DFT results

| Formula | Space group | Case | Functional | Remark | Result | observed |
|---|---|---|---|---|---|---|
| LiBa₂Cu₃Sb₄ | P4̄m2 | - | r2SCAN meta-GGA | - | Sb 5p orbital occupancy per atom 4.2; centre of gravity of the occupied Sb 5p states with respect to the Fermi energy -2.48 eV | - |
| ScZrGe | P4/nmm | - | PET-OMAD-S (machine-learned potential) | - | heat of formation -0.75 eV atom⁻¹ | - |
| Ba₂TiTaO₆ | Fm3̄m | - | r2SCAN+rVV10 | - | density of states N(E) averaged over approximately EF ± 0.2 eV 0.229 states/eV per atom | - |
| La3CoAg2 | Cmmm | - | r2SCAN meta-GGA | - | cell volume per atom 26.6 Å³/atom | - |
| YWN₃ | C2/c | - | r2SCAN meta-GGA | - | highest polar LO phonon frequency 1048 1/cm | - |
| SrPt₆P₂ | Pa3̄ | - | r2SCAN meta-GGA | - | elastic stiffness C11 253 GPa; elastic stiffness C12 149 GPa; elastic stiffness C44 53.0 GPa | - |
| OsInO₄ | P2₁/c | - | DFT (PBEsol) | - | calculated density 8.713 g/cm3; ⟨dNN⟩ 1.957 Å; a-axis lattice constant 5.686 Å; cell parameter along the b axis 4.713 Å; c 5.549 Å; β (conventional cell) 108.9 degrees | - |
| CsLiCu₂Se₃ | P4₂/mmc | - | r2SCAN, from the optical spectrum | - | plasma frequency of the conduction electrons 2.41 eV | - |
| ZrTaNb₃ | Cmcm | - | r2SCAN meta-GGA | - | average volume of zirconium atoms by Bader partitioning 16.8 Å³; average volume of tantalum atoms by Bader partitioning 19.1 Å³; average volume of niobium atoms by Bader partitioning 19.5 Å³ | - |
| Cs₂InCl₅ | P4/mmm | under uniaxial strain of -0.5% in the [100] direction | PET-OMat-S (machine-learned potential) | - | cell volume per atom 38.0 Å³/atom | - |
| Nb₈PdSi₂Sb₄ | I4̄2m | - | r2SCAN meta-GGA | - | G-modulus 78.6 GPa; tensile modulus 202 GPa; Poisson's ratio σ 0.29; calculated density 8.41 g/cm3; modulus of hydrostatic compression 159 GPa; A^U 0.09 | - |
| IrPt₃Rh₄ | R3̄m | 1.5 GPa | HSE03 | - | density of states N(E) averaged over approximately EF ± 0.2 eV 1.246 states/eV per atom | - |
| ZrMnSn | Pnma | - | r2SCAN meta-GGA | - | cell volume per atom 20.1 Å³/atom | - |
| filled skutterudite NdFe₄Sb₁₂ | - | - | r2SCAN meta-GGA | 4f moments left out | normalized volume derivative of the magnetic moment, (V/M)(dM/dV) 5.24; modulus of hydrostatic compression 76.0 GPa | - |
| Mn₂Ti₃O₈ | C2/m | at T = 300 K | r2SCAN+U | - | frequency ω at which the normalized cumulative κL of 100 nm grains reaches 50% 81 1/cm; frequency ω at which the normalized cumulative κL of 100 nm grains reaches 90% 279 1/cm | - |
| B31 NiSi | - | under uniaxial strain of +1.5% in the [010] direction | DFT (PBEsol) | - | calculated electronic band gap 0.00 eV | unstrained NiSi (Pnma): band gap 0 eV (metallic, no gap) |
| face-centered cubic aluminum(100)/cubic titanium nitride (100), coincidence cell 2 | - | - | r2SCAN+rVV10 | - | work of separation 1.34 J m⁻²; closest atomic contact across the interface 2.02 Å; contact potential difference (CPD) 1.59 eV | - |
| La₂Rh₃AuGa₄ | P4̄m2 | - | r2SCAN meta-GGA | - | DOS at the Fermi level 0.81 per eV per atom | - |
| LaYCrN₄ | P2₁/m | holes | HSE06 + SOC | - | absolute Seebeck coefficient S(T = 900 K) at doping level N = 1e+18 cm⁻³ 723 μV/K; absolute Seebeck coefficient S(T = 900 K) at doping level N = 1e+19 cm⁻³ 524 μV/K; absolute Seebeck coefficient S(T = 900 K) at doping level N = 1e+20 cm⁻³ 326 μV/K; absolute Seebeck coefficient S(T = 900 K) at doping level N = 1e+21 cm⁻³ 132 μV/K | - |
| alpha-CsSO₂F | - | - | r2SCAN meta-GGA | - | Cs 5p orbital occupancy per atom 6.0; normalized first moment of the occupied Cs 5p projected density of states about the VBM -6.00 eV; S 3p orbital occupancy per atom 2.1; normalized first moment of the occupied S 3p projected density of states about the VBM -4.95 eV; O 2p orbital occupancy per atom 4.9; normalized first moment of the occupied O 2p projected density of states about the VBM -2.83 eV | - |
| hcp Cd | P6₃/mmc | - | isotropic Eliashberg theory in PBEsol | relaxed again to a c axis 6% shorter than its try's | isotropic Migdal–Eliashberg critical temperature 0.2 K | superconducting temperature 0.52 K (crystalline element) |
| CuSn₂Sb₃ | Cc | - | r2SCAN+rVV10 | - | heat of formation 0.03 eV atom⁻¹ | - |
| Ag2InBS4 | I-4 | S vacancy | r2SCAN with HSE06 band edges | - | (+2/0) charge transition level above the VBM 0.44 eV; (+2/0) charge transition level below the CBM 1.71 eV | - |
| Nb₂Mo₅W₅ | P2/c | (001) plane strained biaxially by +1% | r2SCAN+SOC | - | density of states N(E) averaged over approximately EF ± 0.4 eV 0.456 states/eV per atom | - |